First-principles data

Task: estimate the r2SCAN+rVV10 result for orthorhombic CaZrO3(010)/cubic BaSnO3(100).
Answer: work of separation 2.83 J/m², shortest distance across 2.01 Å and interface dipole -0.345 eV

Q: What does DFT-r2SCAN give for AuMgKSe2 in P2/c?
A: The lattice constant a is 7.339 Å, the lattice constant b is 5.658 Å and the lattice constant c is 6.932 Å.

Task: estimate the r2SCAN+rVV10 result for P213 CoSi(110) on F-43m DyNiSb(110).
Answer: shortest distance across 2.31 Å and interface dipole 1.61 eV

Task: estimate the r2SCAN with HSE06 band edges result for Cd vacancy in CdGaPS in R3m (in the growth that favours it most) (remark: further charges may be stable).
Answer: formation energy with Fermi level in mid gap 1.61 eV

Q: What does DFT-r2SCAN give for Ti6Ga2C in P4/mmm?
A: The electrons per atom (filled shells, Ti 3d) is 2.9, the band centre from the Fermi level (filled shells, Ti 3d) is -1.75 eV, the electrons per atom (filled shells, Ga 4s) is 1.2, the band centre from the Fermi level (filled shells, Ga 4s) is -7.07 eV, the electrons per atom (filled shells, Ga 4p) is 2.7 and the band centre from the Fermi level (filled shells, Ga 4p) is -2.58 eV.

Q: What does r2SCAN+rVV10 give for cubic CaSe(100)/tetragonal Cu2HgSiTe4(001)?
A: The work of separation is 0.606 J/m², the shortest distance across is 2.41 Å and the interface dipole is -0.703 eV.

Task: estimate the DFT-r2SCAN result for Ag2PrSi2 in I4/mmm.
Answer: states at the Fermi level 0.22 per eV per atom

Q: What does r2SCAN+rVV10 give for Al2Co2Y in I4/mmm (remark: doubtful: it includes the strain energy of another functional's geometry)?
A: The formation energy is -0.34 eV/atom.